Simulation summary

r²SCAN gives Li1 N3 V2 [C2/m] a unit-cell volume (Z = 4) of 199.4 Å³. r²SCAN gives Ba1 La2 S5 Zn1 [I4/mcm] a unit-cell volume of 877.0 Å³, a number of formula units Z of 4 and a volume per atom of 24.36 Å³. MACE-MPA-0 (machine-learned potential) gives CsCuO [Cmcm] a unit-cell volume of 316.8 Å³ and a number of formula units Z of 4. LDA gives La3Sn [Pm-3m] a unit-cell volume of 121.4 Å³ and a number of formula units Z of 1. LDA predicts that As2 Be1 Si1 [R3m] has a unit-cell volume (hexagonal axes) of 222.5 Å³ and a number of atoms in the cell of 12. r2SCAN+rVV10 predicts that Cr1 Mn1 S4 [P2/m] has a unit-cell volume of 104.9 Å³ and a number of atoms in the cell of 6. r2SCAN+SOC predicts that Hf1 Po1 [F4̄3m] has a unit-cell volume of 291.0 Å³ and a number of formula units Z of 4. GGA-PBEsol predicts that Al1 Cu2 Ni2 [I4/mmm] has a unit-cell volume (Z = 2) of 112.6 Å³ and a volume per atom of 11.26 Å³.